DFT results

Compound; Symmetry; Functional; Remark; Result
Sr2Rh3Ga; No. 166; r²SCAN; -; net magnetic moment 0.00 μB/formula unit
Si5O8Br4; No. 82; r²SCAN; -; net moment 0.00 μB per formula unit
Na5Ni6As6; No. 35; r²SCAN; -; net moment per formula unit 0.00 μB
Ca2RuN3; No. 64; r²SCAN; -; total spin moment 0.00 μB per formula unit
Mn3Rh4Ga; No. 139; r²SCAN; -; net moment per formula unit 0.00 μB
NaInTe2; No. 140; HSE06+D3; -; magnetic moment 0.00 μB/formula unit
LiCu2F5; No. 63; vdW-DF2; -; total spin moment 0.00 μB/formula unit
FeNiB; Ima2; GGA-PBE; -; total magnetic moment 2.15 μB/formula unit
CsHoS2; No. 194; r2SCAN+rVV10; 4f moments left out; magnetic moment 0.00 μB/formula unit
Ca3Hf2O7; Cmc21; r²SCAN; -; net magnetic moment 0.00 μB/formula unit
Ag2CoF4; Pbam; PBE+U; another spin order may be lower; magnetic moment 3.00 μB/formula unit
ice XIc (H2O); -; r2SCAN+D4; -; total magnetic moment 0.00 μB/formula unit
Ag4NiTe4; No. 71; r2SCAN+rVV10; -; magnetic moment 0.00 μB per formula unit
Ti4Co7Si4; No. 215; r²SCAN; -; net magnetic moment 5.12 μB/formula unit
LaZrN2; No. 166; r²SCAN; -; total spin moment 0.00 μB/formula unit
Cr2CAs; No. 194; r²SCAN; -; magnetic moment 0.00 μB/formula unit